Computed values

Crystal, Space group, Functional, Remark, Magnetic moment [μB per formula unit]
Pt₇Al, Fm-3m, r2SCAN, -, 0.00
Y4Ge3, I-43d, r2SCAN, -, 0.00
TaFe2, P63/mmc, r2SCAN, -, 4.31
CrRh₂Sn, I4/mmm, optB86b-vdW, -, 0.00
SrBiF₇, C2/c, r2SCAN, -, 0.00
CuH4CoO4, P-1, HSE06, another spin order may be lower, 4.0
CsScV₂O₇, Pmc2₁, r2SCAN, -, 0.00
CsIr₂PS, I4mm, PBE, -, 0.00
Ru₄Ir₅, I4/mmm, r2SCAN, -, 0.00
Fe₄Ni₄Rh₅, I4/m, r2SCAN, -, 19.15
TaTiNb2O8, Pmmm, r2SCAN, another spin order may be lower, 1.21
In₈As₇P, F-43m, r²SCANh, -, 0.00
LaRu₃B₂, P6/mmm, r2SCAN, -, 0.00
MoFe₂B, Cmcm, r2SCAN, -, 0.00
Mg₂SbN₃, Imm2, r2SCAN, -, 0.00
LaTaN₃, P2₁/c, r²SCANh, -, 0.00